{"formula": "orthorhombic CrSi2", "sg": "Fddd", "xc": "DFT-r2SCAN", "relative change in cell parameter a (%) for a relative volume change of 1%": 0.31, "percent change in lattice parameter b per 1% change in volume": 0.40, "percentage lattice strain Δc/c at 1% volume dilatation": 0.29}
{"formula": "tetragonal Ni2B", "sg": "I4/mcm", "xc": "DFT-r2SCAN", "relative change in cell parameter a (%) for a relative volume change of 1%": 0.29, "percentage lattice strain Δc/c at 1% volume dilatation": 0.41}
{"formula": "hexagonal Ru2B3", "sg": "P63/mmc", "xc": "DFT-r2SCAN", "relative change in cell parameter a (%) for a relative volume change of 1%": 0.39, "percentage lattice strain Δc/c at 1% volume dilatation": 0.22}
{"formula": "tetragonal Ag4SiO4", "sg": "P42/n", "xc": "DFT-r2SCAN", "relative change in cell parameter a (%) for a relative volume change of 1%": 0.02, "percentage lattice strain Δc/c at 1% volume dilatation": 0.96}
{"formula": "triclinic YbMoO4Cl", "sg": "P-1", "xc": "DFT-r2SCAN", "relative change in cell parameter a (%) for a relative volume change of 1%": 0.46, "percent change in lattice parameter b per 1% change in volume": 0.00, "percentage lattice strain Δc/c at 1% volume dilatation": 0.47}
{"formula": "beta-Cu2V2O7", "sg": "C2/c", "xc": "DFT-r2SCAN", "relative change in cell parameter a (%) for a relative volume change of 1%": 0.72, "percent change in lattice parameter b per 1% change in volume": 0.16, "percentage lattice strain Δc/c at 1% volume dilatation": 0.10}
{"formula": "HfFe4Al8", "sg": "I4/mmm", "xc": "DFT-r2SCAN", "relative change in cell parameter a (%) for a relative volume change of 1%": 0.34, "percentage lattice strain Δc/c at 1% volume dilatation": 0.32}
{"formula": "orthorhombic CaZn", "sg": "Cmcm", "xc": "DFT-r2SCAN", "relative change in cell parameter a (%) for a relative volume change of 1%": 0.49, "percent change in lattice parameter b per 1% change in volume": 0.32, "percentage lattice strain Δc/c at 1% volume dilatation": 0.20}